DFT results

r2SCAN+U run on trigonal PtNiGeO6 in P-31c, trigonal (remark: metallic, and in good metals electrons carry most of the heat) finished: bulk-to-shear modulus ratio = 2.03, longitudinal sound velocity vL = 5.99 km/s, shear-wave speed cs = 3.27 km/s, Debye velocity = 3.64 km/s, Debye characteristic temperature = 499 K, minimal lattice thermal conductivity (k_min) = 1.5 W m⁻¹ K⁻¹